DFT results

formula  space group  case  method  He–host binding energy for a single guest atom [eV]  relaxation volume of one He interstitial [Å3]  change in total magnetic moment of the cell on adding one He atom [μ_B]
Pt5In  #65  point defect He_i  r²SCAN  -4.27  10.5  0.00